Calculated properties

With first-order quasi-harmonic phonons in HSE06 (with r2SCAN's k-mesh correction), we obtain for α-PbO2-type GeO2 (space group Pbcn) a largest principal thermal expansion coefficient α_max (HSE06, 300 K) of 6.3 10⁻⁶/K.